| Formula | Space group | Functional | Result |
|---|---|---|---|
| SnTiO2 | No. 166 | DFT (PBEsol) | conventional cell volume (hexagonal axes) 199.5 Å³; number of formula units Z 3 |
| ZrTi5O3 | No. 157 | r2SCAN meta-GGA | conventional cell volume 115.3 Å³; number of formula units Z 1 |
| YLuCl2Br4 | C2 | rev-vdW-DF2 | unit cell volume 519.8 Å³; number of formula units Z 2 |
| Ba3Sb2P4 | P21/c | r2SCAN meta-GGA | unit cell volume (36 atoms) 1127 Å³ |
| In2Ga2As3P | No. 5 | r2SCAN meta-GGA | unit cell volume 396.2 Å³; number of formula units Z 2 |
| Hg3SSe2 | No. 156 | WC | unit cell volume 327.6 Å³; number of atoms in the cell 12 |
| RbTe | No. 55 | DFT (PBEsol) | volume of the conventional unit cell 303.6 Å³; number of atoms in the cell 8; volume per atom 37.95 Å³ |
| MgIn14TcO24 | No. 2 | r2SCAN meta-GGA | unit cell volume (Z = 1) 514.4 Å³ |
| Sc2IrNi3 | No. 166 | DFT-LDA | unit cell volume (hexagonal axes, 18 atoms) 242.6 Å³ |
| chalcopyrite-type ZnSiP2 | - | HSE06+D3 | unit cell volume 294.7 Å³; number of atoms in the cell 16; volume per atom 18.42 Å³ |
| Zr3NbMn8 | No. 8 | r2SCAN meta-GGA | unit cell volume 386.9 Å³; number of atoms in the cell 24 |
| FeRh4AuGa2 | No. 123 | DFT (PBEsol) | volume of the unit cell 110.7 Å³; number of formula units Z 1 |
| Mg3Al2Se6 | No. 146 | B3PW91 | unit cell volume (hexagonal axes) 882.5 Å³; number of formula units Z 3; volume per atom 26.74 Å³ |
| La3O4Br | P4/mmm | r2SCAN meta-GGA | conventional cell volume 160.6 Å³; number of formula units Z 1 |
| Sr2Au2AsPO8 | No. 38 | mBEEF | unit cell volume (28 atoms) 422.5 Å³ |
| B1 CdS | - | r²SCAN+rVV10 | unit cell volume (Z = 4) 161.1 Å³; volume per atom 20.13 Å³ |
| C13H13Br3O3 | No. 2 | r²SCAN+rVV10 | unit cell volume (64 atoms) 693.1 Å³ |
| YSc2Hf3Ir6 | No. 71 | HSE06 hybrid DFT | conventional cell volume (24 atoms) 418.7 Å³ |
| La2GeCl2 | No. 166 | r²SCAN+D3(BJ) | conventional cell volume (hexagonal axes) 458.7 Å³; number of atoms in the cell 15 |
| low-temperature LaIr2Si2 | - | CHGNet 0.3.0 (machine-learned potential) | volume of the unit cell 178.7 Å³; number of formula units Z 2 |
| YZrNi2Si2 | P21/m | r2SCAN meta-GGA | unit cell volume 193.6 Å³; number of formula units Z 2; volume per atom 16.13 Å³ |
| MgIn2SnN4 | No. 121 | HSE12s | unit cell volume 231.9 Å³; number of atoms in the cell 16 |
| Ba3TaF11 | Cmcm | r²SCAN+rVV10 | cell volume V (60 atoms) 863.4 Å³ |
| Ta4NbMo3 | Pmmm | r2SCAN meta-GGA | volume of the conventional unit cell (8 atoms) 135.7 Å³; volume per atom 16.96 Å³ |